Computed values

Calculations on a (11-20)-oriented surface of V<sub>2</sub>STe<sub>2</sub> [P-6m2] (7.5 Å thick layer) with PBEsol yield a magnetization M of 0.10 μ_B/atom.
Experimentally, unstrained SiC (3C, F-43m) has an electron mass of 0.32 m_e (conductivity). With RPBE, we obtain for 3C-SiC [F-43m] (+1.5% (110) biaxial strain) an electron effective mass m* of 0.30 m_e.
With r2SCAN+rVV10, we obtain for Li<sub>2</sub>GeC<sub>3</sub>Br<sub>4</sub> [P3m1] a crystal density of 3.39 g cm⁻³, an energy above the convex hull of competing phases of 48 meV atom⁻¹, a cohesive energy of 4.45 eV per atom and a density of states at the Fermi level of 0.01 per eV per atom.
In experiments on NaCl (Fm-3m), the bulk modulus is 23.8 GPa (adiabatic). With PBEsol, we obtain for rock-salt NaCl a bulk elastic modulus of 27 GPa.
Calculations on InAsF<sub>6</sub> [R-3m] with r2SCAN yield a volume per atom of 15.5 Å³ per atom.
Calculations on Bi<sub>2</sub>FeZr<sub>6</sub> [P-62m] with r2SCAN yield a crystal density of 8.44 g cm⁻³, an energy above the convex hull of competing phases of -18 meV atom⁻¹, a cohesive energy of 5.16 eV per atom and a density of states at the Fermi level of 0.63 per eV per atom.
Calculations on Cu<sub>2</sub>AgRh [P4/mmm] with r2SCAN yield a lowest zone-center optical phonon frequency (negative if imaginary) of 40.59 cm-1.
With PBEsol+DMFT at 600 K with a fixed double counting, we obtain for Ti<sub>2</sub>CsTe<sub>3</sub> [P4/mmm] (double counting: fixed, kelvin: 600) a DMFT magnetic-ion character of the band-edge states (lesser of the two edge values, 0 if there is no gap or a broad band defines it) of 0.0 %.